Simulation summary

With r²SCAN+rVV10, we obtain for Re (0001) on rutile-type TiO₂ (110) a spacing of 1.51 Å.